DFT results

| Formula | Symmetry | Case | Method | Remark | Result |
|---|---|---|---|---|---|
| MgSnP2O7 | P-1 | - | r2SCAN | - | elastic tensor component C$_{24}$ -13.2 GPa; elastic tensor component C$_{25}$ -0.5 GPa; elastic tensor component C$_{26}$ -15.1 GPa; elastic tensor component C$_{34}$ -19.4 GPa; elastic tensor component C$_{35}$ 10.8 GPa; elastic tensor component C$_{36}$ -5.9 GPa |
| In7GaO12 | C2/c | Ga on In's site, site 4a at 0 0 0, in the growth that favours it most | r²SCAN with HSE06 band edges | - | defect formation energy E^f for a mid-gap Fermi level 0.38 eV |
| Zn$_4$BaGe$_2$Si | P4/mmm | - | SevenNet-l3i5 (machine-learned potential) | - | wavenumber of the lowest-lying optical phonon at the Brillouin zone centre (negative if imaginary) 39.73 cm⁻¹ |
| cuprite (copper(I) oxide) | - | manganese substitutional on copper (Mn$_{\mathrm{Cu}}$) | DD-RSH-CAM | further charges may be stable | (+/0) CTL above the VBM 2.17 eV; (+/0) CTL below the CBM 0.19 eV |
| CoFeZrGe$_2$ | I-4m2 | - | r2SCAN | - | Néel temperature 771 K; mean-field ordering temperature 1300 K; Θ$_{CW}$ 697 K; bandwidth of spin-wave excitations 727 meV; spin-wave velocity along the fastest direction 20 km s⁻¹; spin-wave velocity along the slowest direction 16 km s⁻¹ |
| KCdAu3(CN)6 | P312 | - | r2SCAN | - | avg. on-site spring constant k of K 37 N/m; avg. on-site spring constant k of Cd 106 N/m; avg. on-site spring constant k of Au 192 N/m; avg. on-site spring constant k of C 727 N/m; avg. on-site spring constant k of N 649 N/m |
| PdBa$_2$Si$_3$ | Fmmm | - | r2SCAN | - | average interband ε₂ between 800 and 2500 nm 22 |
| Pt2S3 | R-3m | - | r²SCAN+rVV10 | - | lattice parameter along the a axis 3.574 Å; c-axis length 48.73 Å |
| Co₂DyB₂ | I4/mmm | - | r2SCAN | - | nearest-neighbour Co–B distance 1.98 Å; nearest-neighbour Dy–B distance 2.88 Å |
| La2MgSn9 | P4/mmm | - | r2SCAN | - | elastic tensor component C$_{11}$ 71.7 GPa; elastic tensor component C$_{12}$ 49.6 GPa; elastic tensor component C$_{13}$ 48.7 GPa; elastic tensor component C$_{33}$ 67.6 GPa; elastic tensor component C$_{44}$ 13.8 GPa; elastic tensor component C$_{66}$ 28.5 GPa |
| cubic potassium fluorosilicate | - | - | r2SCAN | - | rms atomic displacement of potassium per Cartesian direction at 0 K 0.063 Å; rms atomic displacement of silicon per Cartesian direction at 0 K 0.050 Å; rms atomic displacement of fluorine per Cartesian direction at 0 K 0.071 Å |
| Nb4B2SnSe | P-6m2 | - | r2SCAN | - | wavenumber of the lowest-lying optical phonon at the Brillouin zone centre (negative if imaginary) 90.29 cm⁻¹ |